Computed values

| Crystal | Space group | Functional | Remark | Result |
|---|---|---|---|---|
| tetragonal barium osmium oxide (Ba11Os4O24) | I4_1/a | r²SCAN | - | conventional cell volume (Z = 4) 2512 Å³; volume per atom 16.10 Å³ |
| monoclinic niobium vanadium boride (Nb3VB4) | Cm | GGA-PBEsol | - | unit cell volume 170.8 Å³; number of formula units Z 2 |
| 1T-lithium titanium disulfide | - | SevenNet-0 (machine-learned potential) | - | unit cell volume (4 atoms) 63.84 Å³ |
| cubic Ti-In-Pb compound Ti6InPb | Fm-3m | r²SCAN | - | unit cell volume (32 atoms) 605.4 Å³; volume per atom 18.92 Å³ |
| trigonal Ba3Se2Te | P-3m1 | SOGGA | - | cell volume (Z = 1) 221.0 Å³ |
| alpha-PbO2-type silicon dioxide | - | LDA+U | - | conventional cell volume (Z = 4) 90.53 Å³ |
| orthorhombic tungsten (W) | Cccm | HSE | - | unit cell volume (12 atoms) 195.2 Å³; volume per atom 16.27 Å³ |
| monoclinic Sr3Nb2CS4 | P2/c | r²SCAN | - | cell volume V (Z = 8) 1825 Å³; volume per atom 22.81 Å³ |
| monoclinic CaPbZrTiO6 | Pm | GGA-PBEsol | - | unit-cell volume (Z = 1) 133.2 Å³ |
| tetragonal iron cobalt boride (FeCoB) | I4_1/amd | r²SCAN | - | unit-cell volume 218.2 Å³; number of formula units Z 8; volume per atom 9.090 Å³ |
| rhombohedral barium lanthanum tin oxide (BaLa2SnO6) | R3 | r2SCAN+SOC | - | conventional cell volume (hexagonal axes) 506.9 Å³; number of formula units Z 3 |
| CaZn2Sb2 | P-3m1 | PET-OMAD-S (machine-learned potential) | - | unit cell volume (5 atoms) 123.4 Å³ |
| P | P42/mnm | LDA | - | unit cell volume (4 atoms) 63.74 Å³; volume per atom 15.93 Å³ |
| KLaHf2O6 | C2/m | r²SCAN | - | cell volume V (20 atoms) 376.2 Å³ |
| cubic iron (Fe) | Fm-3m | LDA | doubtful | volume of the unit cell 38.63 Å³; number of atoms in the cell 4; volume per atom 9.658 Å³ |
| monoclinic magnesium cobalt cadmium boride (MgCo8CdB8) | P2_1/m | r²SCAN | - | volume of the unit cell 320.4 Å³; number of atoms in the cell 36 |
| cubic lithium zinc silicide (Li2ZnSi) | F-43m | PET-OMAD-S (machine-learned potential) | - | unit cell volume (Z = 4) 213.1 Å³ |
| Ga4BNP4 | R3m | PET-OMAD-S (machine-learned potential) | - | cell volume V (hexagonal axes, 30 atoms) 493.3 Å³ |
| tetragonal Zn10Si9As16Te4 | I-4 | r2SCANh | - | conventional cell volume 1765 Å³; number of atoms in the cell 78 |
| orthorhombic palladium copper arsenide (PdCu14As) | Amm2 | r²SCAN | - | unit cell volume 384.0 Å³; number of atoms in the cell 32; volume per atom 12.00 Å³ |
| trigonal GaBP2 | P3m1 | PET-OMat-S (machine-learned potential) | - | unit-cell volume (Z = 2) 128.0 Å³ |
| tetragonal zinc tetraphosphide (ZnP4) | P4_12_12 | r2SCAN+rVV10 | - | unit cell volume (Z = 4) 361.8 Å³ |
| monoclinic InGaB4As6 | Cm | PET-OMat-S (machine-learned potential) | - | unit cell volume 418.7 Å³; number of atoms in the cell 24; volume per atom 17.45 Å³ |
| monoclinic rubidium thallium aluminum oxide (Rb6TlAlO6) | Cm | LDA | - | unit cell volume 544.7 Å³; number of formula units Z 2 |